First-principles data

Ti3TeO8 in P1, electrons by r2SCAN + spin-orbit coupling → highest power factor over relaxation time (300 K) 11 ×10¹⁰ W/(m K² s), highest power factor over relaxation time (600 K) 16 ×10¹⁰ W/(m K² s), highest power factor over relaxation time (900 K) 17 ×10¹⁰ W/(m K² s)
wolframite-type GaTaO4 in P2/c, holes by r2SCAN + spin-orbit coupling → highest power factor over relaxation time (300 K) 32 ×10¹⁰ W/(m K² s), highest power factor over relaxation time (600 K) 45 ×10¹⁰ W/(m K² s), highest power factor over relaxation time (900 K) 46 ×10¹⁰ W/(m K² s)
cubic Sn6SiO8 in F-43m, holes in the valence band by r2SCAN + spin-orbit coupling → highest power factor over relaxation time (300 K) 26 ×10¹⁰ W/(m K² s), highest power factor over relaxation time (600 K) 36 ×10¹⁰ W/(m K² s), highest power factor over relaxation time (900 K) 40 ×10¹⁰ W/(m K² s)
zincblende MgSe in F-43m, holes in the valence band by r2SCAN + spin-orbit coupling → highest power factor over relaxation time (with a coefficient of at least 100 microvolt per K, 300 K) 12 ×10¹⁰ W/(m K² s)
cubic Au2S in Pn-3m, holes in the valence band by HSE06 + spin-orbit coupling → highest power factor over relaxation time (300 K) 2.5 ×10¹⁰ W/(m K² s), highest power factor over relaxation time (600 K) 11 ×10¹⁰ W/(m K² s), highest power factor over relaxation time (900 K) 23 ×10¹⁰ W/(m K² s)
TlPO3 in P21/c, electrons by HSE06 + spin-orbit coupling → highest power factor over relaxation time (300 K) 6.7 ×10¹⁰ W/(m K² s), highest power factor over relaxation time (600 K) 15 ×10¹⁰ W/(m K² s), highest power factor over relaxation time (900 K) 22 ×10¹⁰ W/(m K² s)
monoclinic C5H4Cl2Cu3N3 in P21/m, conduction-band electrons by r2SCAN + spin-orbit coupling (remark: The undoped crystal's own electrons and holes change the coefficient by 10 μV/K or more up to 10¹⁸ per cm³ at 600 K and up to 10¹⁹ at 900 K, and the second set's often at heavier doping and lower temperature too. Those values hang on the gap, and on giving electrons and holes the same relaxation time. r2SCAN usually makes a gap too narrow. HSE06 gives these bands a gap of 2.11 eV) → highest power factor over relaxation time (300 K) 5.9 ×10¹⁰ W/(m K² s), highest power factor over relaxation time (600 K) 9.5 ×10¹⁰ W/(m K² s), highest power factor over relaxation time (900 K) 11 ×10¹⁰ W/(m K² s)
monoclinic SiO2 in P21/c, conduction-band electrons by HSE06 + spin-orbit coupling → highest power factor over relaxation time (300 K) 3.1 ×10¹⁰ W/(m K² s), highest power factor over relaxation time (600 K) 8.5 ×10¹⁰ W/(m K² s), highest power factor over relaxation time (900 K) 16 ×10¹⁰ W/(m K² s)